DFT results

According to the study of a defect (r2SCAN+rVV10, against HSE06's band edges), Se$_\text{Br}$ in hexagonal YBr$_2$F (P6$_3$/mmc) has a defect's classical barrier to capture of 0.99 eV and a peak energy of the acceptor's emission of 1.99 eV.

According to DFT-r2SCAN, orthorhombic LaCoAl$_2$ (Cmcm) has a density of 5.49 g/cm³, an energy above competing phases of 62 meV/atom, a cohesive energy of 4.40 eV/atom and a states at Fermi level of 0.44 per eV per atom.

At the DFT-PBE level, a (11$\bar{2}$0)-oriented hexagonal ZrTiInN surface (P$\bar{6}$m2) (film 6.4 angstroms in thickness) shows a work function of 3.3 eV.

At the DFT-PBEsol level, D022 TaAl3 (I4/mmm) (remark: doubtful) shows a resistivity at 300 K of 24 μΩ cm. In the lab, TaAl3 (I4/mmm) shows a resistivity of 141.9 μΩ cm.

According to optB88-vdW, K2NiF4-type Ba$_2$SnO$_4$ (+0.8% strain applied along the [001] axis) (remark: doubtful) has a hole mass (harmonic mean over directions) of 1.368 m_e.

According to DFT-r2SCAN, hexagonal Sr$_2$AlSbO$_6$ (P6$_3$mc) has a volume of 13 Å³/atom.

At the DFT-HSE06 level, tetragonal Th$_3$ZrO$_8$ (I$\bar{4}$2m) shows a calculated band gap of 6.1 eV.

According to DFT-PBEsol, tetragonal Ga$_2$AlP$_3$ (I$\bar{4}$m2) has a shear modulus (Hill average) of 50.44 GPa, a Young's modulus (Hill average) of 126.4 GPa, an elastic constant C11 of 162.4 GPa, an elastic constant C12 of 31.93 GPa and an elastic constant C13 of 61.97 GPa.

According to r2SCAN+D3(BJ), a two-dimensional crystal of monoclinic Hf$_2$ZrS$_2$Se$_4$ (Cm) (2L) has a cleavage energy of 0.3 J/m2.

According to r2SCAN+rVV10, monoclinic TlCu(SeO$_4$)(OH) (P2$_1$/m) has a density of 5.96 g/cm³, an energy above competing phases of -9 meV/atom and a cohesive energy of 3.76 eV/atom.

At the r2SCAN+rVV10 level, hexagonal PbTe (P6$_3$/mmc) shows an energy above competing phases of 40 meV/atom and a cohesive energy of 3.23 eV/atom. In experiments on PbTe (Fm-3m), the cohesive energy is 465 kJ/mol, or 2.41 eV per atom (heats of formation).

According to DFT-r2SCAN, KH2PO4 (Fdd2) has a static dielectric constant of 6. Experimentally, it has a static permittivity of 4.9 (low-temperature value from linear fit of data 15 mK to 7 K, extrapolated to 0 K).